DFT results

Formula  Symmetry  Method  Result
monoclinic KH7C3O3  C2/m  r2SCAN+rVV10  stiffness coefficient c44 0.7 GPa; stiffness coefficient c55 12.1 GPa; stiffness coefficient c66 29.3 GPa; stiffness coefficient c15 0.6 GPa; stiffness coefficient c25 -1.1 GPa; stiffness coefficient c35 1.3 GPa
monoclinic Bi5Fe2O12  C2/m  r2SCAN+U  stiffness coefficient c46 2.9 GPa